DFT results

Q: What does r2SCAN+rVV10 give for HoMg (110) deposited on hexagonal La (0001)?
A: The work of separation per unit area is 1.77 J m-2, the shortest nearest-neighbour distance across the interface is 3.24 Å and the work function difference (HoMg minus La) is 0.38 eV.

Task: estimate the r2SCAN+rVV10 result for TiTc (100) deposited on Zr₅Te₆ (11-20).
Answer: work of separation per unit area 3.68 J m-2, shortest nearest-neighbour distance across the interface 2.52 Å and work function difference (TiTc minus Zr₅Te₆) 0.59 eV

Task: estimate the r2SCAN+rVV10 result for the Ta₂C (0001) (anti-CdI2 type)/Ti (0001) interface (remark: this method failed its lab check).
Answer: interface separation energy 4.91 J m-2, work of adhesion (capped at twice the metal surface energy) 4.81 J m-2 and θ_c 0 deg

Task: estimate the r2SCAN+rVV10 result for R-3m Bi2Se3(0001) on P-31m CdAs2O6(10-10).
Answer: work of separation per unit area 0.269 J m-2, shortest nearest-neighbour distance across the interface 3.18 Å and interface dipole (ID) -1.13 eV